Calculated properties

- BiSc₂IrO₈ (bismuth scandium iridium oxide) (Cmmm, No. 65): r2SCAN meta-GGA electron mass (along b) 4.7 m_e, electron mass (along a) 9.8 m_e, electron mass (along c) 33 m_e